DFT results

Calculations on Sc4Zn3Si (space group R-3m) with PBEsol yield a C33 of 192.6 GPa, a C44 of 41.45 GPa, a Voigt-Reuss-Hill Poisson ratio ν_VRH of 0.267, an isotropic aggregate VP of 5.672 km/s, a transverse sound velocity vt of the polycrystalline aggregate of 3.199 km/s and a Debye temperature (elastic) of 407.0 K.

With PBEsol, we obtain for Br₆MnPt (space group R-3) (remark: not the ground state) a C33 of 64.90 GPa, a C44 of 23.74 GPa, a maximum local spin moment of 4.191 μB, a Voigt-Reuss-Hill Poisson ratio ν_VRH of 0.264, an isotropic aggregate VP of 3.033 km/s and a transverse sound velocity vt of the polycrystalline aggregate of 1.718 km/s.

Calculations on CdScZnZr (space group I4/mmm) with PBEsol yield a C33 of 111.9 GPa, a C44 of 71.70 GPa, a Voigt-Reuss-Hill Poisson ratio ν_VRH of 0.331, an isotropic aggregate VP of 4.582 km/s, a transverse sound velocity vt of the polycrystalline aggregate of 2.301 km/s and a Debye temperature (elastic) of 285.6 K.

Calculations on C₃MoNbZr₂ (space group R3m) with PBEsol yield a C33 of 412.4 GPa, a C44 of 36.79 GPa, a Voigt-Reuss-Hill Poisson ratio ν_VRH of 0.357, an isotropic aggregate VP of 6.617 km/s, a transverse sound velocity vt of the polycrystalline aggregate of 3.118 km/s and a Debye temperature (elastic) of 446.5 K.

Calculations on CeRu₄Sb₁₂ (space group Im-3) with r²SCAN yield a C33 of 210 GPa, a C44 of 48.4 GPa and a C66 of 48.4 GPa.

Calculations on Lu2CN2O2 (space group P63/mmc) with PBEsol yield a C33 of 268.1 GPa, a C44 of 11.24 GPa and a Voigt-Reuss-Hill Poisson ratio ν_VRH of 0.398.

Calculations on KLaZr2O6 (space group P4/mmm) with PBEsol yield a C33 of 348.6 GPa, a C44 of 67.75 GPa, a Voigt-Reuss-Hill Poisson ratio ν_VRH of 0.280, an isotropic aggregate VP of 7.197 km/s, a transverse sound velocity vt of the polycrystalline aggregate of 3.980 km/s and a Debye temperature (elastic) of 548.9 K.

With HSE06, we obtain for Al₂PtRu (space group P4/mmm) a C33 of 368.8 GPa, a C44 of 126.5 GPa, a Voigt-Reuss-Hill Poisson ratio ν_VRH of 0.254, an isotropic aggregate VP of 6.097 km/s, a transverse sound velocity vt of the polycrystalline aggregate of 3.500 km/s and a Debye temperature (elastic) of 486.1 K.

With PBEsol, we obtain for La₂Ni₂P₂SiSn (space group P4mm) a C33 of 126.5 GPa, a C44 of 25.84 GPa, a Voigt-Reuss-Hill Poisson ratio ν_VRH of 0.314, an isotropic aggregate VP of 4.612 km/s, a transverse sound velocity vt of the polycrystalline aggregate of 2.401 km/s and a Debye temperature (elastic) of 294.2 K.

With PBEsol, we obtain for Ag₂CuTe₄V (space group P-42m) a C33 of 47.96 GPa, a C44 of 11.06 GPa, a Voigt-Reuss-Hill Poisson ratio ν_VRH of 0.299, an isotropic aggregate VP of 2.579 km/s, a transverse sound velocity vt of the polycrystalline aggregate of 1.380 km/s and a Debye temperature (elastic) of 150.3 K.

Experimentally, PbF2 (Fm-3m) has a C44 of 24.54 GPa (fluorite, single crystal). Calculations on PbF₂ (lead fluoride) (space group Fm-3m) with vdW-DF2 yield a C33 of 98.1 GPa, a C44 of 20.0 GPa and a C66 of 20.0 GPa.

In experiments on NiZr2 (I4/mcm), the C33 is 144.8 GPa (single crystal, 293 K), the C44 is 23.99 GPa (single crystal, 293 K) and the C66 is 9.66 GPa (single crystal, 293 K). With revPBE, we obtain for C16 NiZr₂ a C33 of 151 GPa, a C44 of 21.8 GPa and a C66 of 6.6 GPa.

Calculations on Al₄CuO₈Sc (space group R3m) with HSEsol yield a C33 of 410.2 GPa, a C44 of 80.00 GPa, a Voigt-Reuss-Hill Poisson ratio ν_VRH of 0.296, an isotropic aggregate VP of 8.786 km/s, a transverse sound velocity vt of the polycrystalline aggregate of 4.732 km/s and a Debye temperature (elastic) of 740.8 K.

Calculations on CNiRh₂Zn (space group P4/mmm) with HSE06 yield a C33 of 375.7 GPa, a C44 of 76.77 GPa, a Voigt-Reuss-Hill Poisson ratio ν_VRH of 0.309, an isotropic aggregate VP of 6.238 km/s, a transverse sound velocity vt of the polycrystalline aggregate of 3.281 km/s and a Debye temperature (elastic) of 478.9 K.

Calculations on BPt₃Sr (space group P4mm) with r²SCAN yield a C33 of 217.4 GPa, a C44 of 41.37 GPa, a Voigt-Reuss-Hill Poisson ratio ν_VRH of 0.355, an isotropic aggregate VP of 4.046 km/s, a transverse sound velocity vt of the polycrystalline aggregate of 1.919 km/s and a Debye temperature (elastic) of 252.3 K.

Calculations on trippkeite (copper(II) metaarsenite) with r2SCAN+U yield a C33 of 168 GPa, a C44 of 18.2 GPa and a C66 of 26.9 GPa.

Experiment gives Zn (P63/mmc) a C33 of 61 GPa (hcp, single crystal, 298 K), a C44 of 38.3 GPa (hcp) and a C66 of 63.6 GPa (hexagonal, single crystal, 298 K). With r²SCAN, we obtain for hcp zinc a C33 of 56.3 GPa, a C44 of 37.5 GPa and a C66 of 78.1 GPa.

Calculations on B3 aluminum phosphide with BLYP yield a C33 of 122 GPa, a C44 of 63.0 GPa and a C66 of 63.0 GPa.

Calculations on AgLa₂P₄Pd₃ (space group P-4m2) with PBEsol yield a C33 of 198.0 GPa, a C44 of 59.69 GPa and a Voigt-Reuss-Hill Poisson ratio ν_VRH of 0.329.

With LAK, we obtain for rock-salt cesium hydride a C33 of 28.2 GPa, a C44 of 4.6 GPa and a C66 of 4.6 GPa.

With PBEsol, we obtain for AsRhTi (space group P-62m) a C33 of 273.2 GPa, a C44 of 86.78 GPa, a Voigt-Reuss-Hill Poisson ratio ν_VRH of 0.322, an isotropic aggregate VP of 5.994 km/s, a transverse sound velocity vt of the polycrystalline aggregate of 3.074 km/s and a Debye temperature (elastic) of 418.2 K.

With PBE, we obtain for AlLiO₆Si₂ (space group C2/c) a C33 of 253 GPa, a C44 of 93.3 GPa and a C66 of 67.7 GPa.

With HSE06, we obtain for LiMg₂Zr₂ (space group I4/mmm) (remark: doubtful: it relaxed to a cell whose proportions differ from the given one's by over 8%) a C33 of 75.26 GPa, a C44 of 60.37 GPa, a Voigt-Reuss-Hill Poisson ratio ν_VRH of 0.235, an isotropic aggregate VP of 5.350 km/s, a transverse sound velocity vt of the polycrystalline aggregate of 3.150 km/s and a Debye temperature (elastic) of 377.4 K.

With PBEsol, we obtain for AuKTe₂ (space group P4/mbm) a C33 of 78.36 GPa, a C44 of 6.99 GPa, a Voigt-Reuss-Hill Poisson ratio ν_VRH of 0.295, an isotropic aggregate VP of 2.257 km/s, a transverse sound velocity vt of the polycrystalline aggregate of 1.218 km/s and a Debye temperature (elastic) of 126.7 K.